First-principles data

| formula | space group | functional | result |
|---|---|---|---|
| ZrAgGe | P4/nmm, No. 129 | BLYP | unit cell volume 118.8 Å³; number of formula units Z 2 |
| HfWO5 | I4mm | PBEsol | unit cell volume (Z = 2) 268.5 Å³; volume per atom 19.18 Å³ |
| Co3Ru | P63/mmc, No. 194 | SevenNet-0 (machine-learned potential) | unit cell volume 91.83 Å³; number of formula units Z 2 |
| La3AgGeS7 | P63, No. 173 | r2SCAN | unit cell volume (Z = 2) 559.9 Å³ |
| K2CuGa3Se6 | C2/c, No. 15 | r2SCAN+D3 | unit cell volume 2469 Å³; number of formula units Z 8 |
| Sc3Al2N5 | C2/m, No. 12 | r2SCAN | unit cell volume 203.9 Å³; number of formula units Z 2 |
| Sn2Si7Ge | Cm, No. 8 | PET-OMAD-S (machine-learned potential) | unit cell volume 455.0 Å³; number of atoms in the cell 20 |
| rock-salt scandium mononitride | Fm-3m, No. 225 | MACE-MPA-0 (machine-learned potential) | unit cell volume 92.12 Å³; number of atoms in the cell 8; volume per atom 11.52 Å³ |
| LuOF | P21/c | r2SCAN | unit cell volume 159.6 Å³; number of atoms in the cell 12 |
| HfSiC2 | P-4m2 | PET-MAD-S 1.6 (machine-learned potential) | unit cell volume (Z = 1) 51.40 Å³; volume per atom 12.85 Å³ |
| Fe5B2Ge | I4/mcm, No. 140 | PBE | unit cell volume 325.8 Å³; number of atoms in the cell 32; volume per atom 10.18 Å³ |
| Ca2Pd4AuSn3 | P-4m2, No. 115 | r2SCAN | unit cell volume (Z = 1) 214.8 Å³; volume per atom 21.48 Å³ |